According to DFT (r2SCAN), SrCu6As2 (P4/mmm) has a B0 of 79 GPa.
According to DFT (r2SCAN), YGa4 (Imma) has a B0 of 75 GPa.
According to r2SCAN with HSE06 band edges, a hydrogen vacancy in SrMgNiH4 (P213) (4a site at x = 0.93, y = 0.93, z = 0.93, in equilibrium with the competing phases the host would decompose into) (remark: further charges may be stable) has a defect formation energy of the +1 charge state for EF at the valence band edge of -0.41 eV, a defect formation energy of the 0 charge state for EF at the valence band edge of 0.84 eV and a defect formation energy of the -1 charge state for EF at the valence band edge of 2.90 eV.
At the r2SCAN+rVV10 level, 20.1Al2O3·18.8Ta2O5·34.7HfO2·26.4SiO2 glass (remark: a learned potential made the glass) shows a mass density (ρ) of 6.02 g/cm³.
According to DFT (r2SCAN), Ba2CoO4 (Pnma) has an E_form of -2.29 eV/atom.
At the r2SCAN+SOC level, valence-band holes in Zr2TeS3 (C2/m) (remark: The undoped crystal's own electrons and holes change the coefficient by 10 μV/K or more up to 10¹⁹ per cm³ at 300 K, up to 10²⁰ at 600 K and up to 10²⁰ at 900 K, and the second set's often at heavier doping and lower temperature too. Those values hang on the gap, and on giving electrons and holes the same relaxation time. r2SCAN usually makes a gap too narrow. HSE06 gives these bands a gap of 0.39 eV) shows a maximum power factor per unit relaxation time (PF/τ) for Seebeck magnitudes ≥ 100 μV/K at 900 K of 15 ×10¹⁰ W/(m K² s).
At the DFT (r2SCAN) level, titanium aluminide/zinc sulfide (110) shows an interfacial energy σ of 0.21 J m⁻².
At the r2SCAN+U+rVV10 level, Cs3AgMn2Br8 (P-3m1) shows an electron band mass of 0.51 m_e.
At the DFT (LDA) level, Co3Ni5Sn4 (P3m1) shows a theoretical band gap of 0.00 eV.
According to hybrid DFT (HSE06), Sc2Se (P-3m1) has a size of the largest magnetic moment inside any scandium atomic sphere of 0.33 Bohr magnetons.
At the r2SCAN+rVV10 level, CsGeH (P21/m) shows an energy above the convex hull of 17 meV/atom, an atomisation energy per atom of 2.65 eV/atom and a calculated density of 4.22 g/cm³.
According to vdW-DF3-opt2, HfTa3Rh4 (Cm) (+1.6% biaxial strain in the (001) plane, other dimensions held) has a density of states N(E) averaged over approximately EF ± 0.2 eV of 0.820 states/eV per atom.
At the HSE06+SOC level, electrons as charge carriers in Ba4ZrO6 (R-3c) (remark: The electrons are so heavy that they may hop rather than move in bands, which the calculation assumes) shows a thermoelectric power (TEP) at 300 K with doping of 1e+18 per cubic centimetre of -755 μV K⁻¹, a thermoelectric power (TEP) at 300 K with doping of 1e+19 per cubic centimetre of -557 μV K⁻¹, a thermoelectric power (TEP) at 300 K with doping of 1e+20 per cubic centimetre of -358 μV K⁻¹ and a thermoelectric power (TEP) at 300 K with doping of 1e+21 per cubic centimetre of -152 μV K⁻¹.
At the DFT (r2SCAN) level, AlGa3S2Se4 (Cm) shows a V/N of 27.6 A^3/atom.
At the r2SCAN+SOC level, Rb5KO3 (P2/m) shows a SOC-induced valence-band spin splitting of 0.00 meV, a linear-in-k valence-band spin-splitting parameter of 0.00 eV Å, a CB spin splitting of 0.00 meV and a spin-splitting parameter α of the conduction band of 0.00 eV Å.
According to DFT (r2SCAN), Eu3Sb5O12 (I-43m) has a B/G of 1.52, a longitudinal wave speed cL of 4.35 km/s, a shear wave velocity of 2.58 km/s, a mean sound speed of 2.86 km/s, a characteristic Debye temperature Θ of 336 K and a κph,min of 0.83 W/(m K).
According to r2SCAN+SOC, holes in Ag2IF·H2O (P21) has a maximum PF/τ at 300 K of 7.5 ×10¹⁰ W/(m K² s), a maximum PF/τ at 600 K of 14 ×10¹⁰ W/(m K² s) and a maximum PF/τ at 900 K of 19 ×10¹⁰ W/(m K² s).
At the TM level, a neutral zinc vacancy in Zn2Cr3GaSe8 (R-3m) (28-atom supercell) (remark: not the ground state; doubtful: the moment doesn't fit the electron count, so bands are partly filled on this k-mesh) shows a net spin magnetization integrated over the cell of 16.41 Bohr magnetons and a maximum local spin moment of 2.946 Bohr magnetons.
According to DFT (r2SCAN), Ag3WO3F3 (R3) (remark: signs depend on the cell's orientation) has an electronic contribution to the Pockels coefficient r33 of 1.44 pm/V, an electronic contribution to the Pockels coefficient r51 of -1.15 pm/V, an electronic contribution to the Pockels coefficient r22 of 0.74 pm/V, an electronic contribution to the Pockels coefficient r13 of -0.94 pm/V, an electronic contribution to the Pockels coefficient r11 of -0.62 pm/V and an electronic contribution to the Pockels coefficient r41 of 0.00 pm/V.
At the DFT (r2SCAN) level, Y5AgS8 (I-4) shows a B0 of 67 GPa.
At the r2SCAN+SOC level, Mg2Rh5BeB2 (P4/mbm) (remark: The undoped crystal's own electrons and holes change the coefficient by 10 μV/K or more up to 10²¹ per cm³ at 300 K, up to 10²¹ at 600 K and up to 10²¹ at 900 K, and the second set's often at heavier doping and lower temperature too. Those values hang on the overlap, and on giving electrons and holes the same relaxation time. r2SCAN can close a real gap) shows an intrinsic S at T = 300 K (DOS scattering model) of 0 μV K⁻¹, an intrinsic S at T = 600 K (DOS scattering model) of 0 μV K⁻¹ and an intrinsic S at T = 900 K (DOS scattering model) of -1 μV K⁻¹.
At the DFT (r2SCAN) level, AgAuZn14 (Amm2) shows an unscreened plasma energy of the conduction electrons of 7.21 eV, a minimum Drude plasma frequency over polarization directions of 7.08 eV, a lowest plasmon frequency of 11.38 eV, a localized surface plasmon resonance quality factor −ε1/ε2 at 633 nm of 0.93, a percentage of solar radiation absorbed by an opaque slab of 19 % and a visible light transmittance of a 10 nm film of 9 %.
According to DFT (r2SCAN), In2Au4BiSb (Amm2) (+1.6% axial strain in the [010] direction) has a V/N of 22.5 A^3/atom.
According to r2SCAN and r2SCAN+rVV10, Hg3AsSe4Br (P63mc) has a static dielectric constant ε0 of 17.0.